Within HSE06 + SOC, holes in hexagonal rubidium trifluorozincate [P63/mmc] (remark: The holes are so heavy that they may hop rather than move in bands, which the calculation assumes) is found to have a Seebeck coefficient at 300 K and a carrier concentration of 1e+18 cm⁻³ of 812 uV/K, a Seebeck coefficient at 300 K and a carrier concentration of 1e+19 cm⁻³ of 614 uV/K, a Seebeck coefficient at 300 K and a carrier concentration of 1e+20 cm⁻³ of 416 uV/K and a Seebeck coefficient at 300 K and a carrier concentration of 1e+21 cm⁻³ of 216 uV/K.